[TPSS] Ti4CN3 [Pm-3m]: volume of the conventional unit cell (Z = 1) = 77.54 Å³
[r2SCAN+U] Ba2YCoO5 [P21/c, monoclinic]: cell volume V = 597.6 Å³, number of atoms in the cell = 36
[GGA-PBE] La2FeRh2Zn [Pnma, orthorhombic]: volume of the conventional unit cell = 493.2 Å³, number of formula units Z = 4
[PET-MAD-S 1.6 (machine-learned potential)] calcium sulfide (CaS) [R3m, rhombohedral]: cell volume (hexagonal axes, 12 atoms) = 281.0 Å³, volume per atom = 23.41 Å³
[SevenNet-0 (machine-learned potential)] ordered Sn0.5Si0.5O2 [C2221, orthorhombic]: unit cell volume = 427.1 Å³, number of atoms in the cell = 24
[r²SCAN] Fe8Ga [I4/mmm, tetragonal]: unit cell volume = 215.1 Å³, number of atoms in the cell = 18
[GGA-PBE] AlBPN [P3m1, trigonal]: unit cell volume (4 atoms) = 46.49 Å³
[r²SCAN] tetragonal calcium titanate: unit cell volume = 224.9 Å³, number of atoms in the cell = 20, volume per atom = 11.25 Å³